Task: estimate the optB88-vdW result for TaPtTe4 (P2/m).
Answer: conventional cell volume (6 atoms) 175.3 Å³

Q: What does DFT (r2SCAN) give for Mg5IrAg4 (P4/mmm)?
A: The volume of the unit cell (10 atoms) is 172.8 Å³.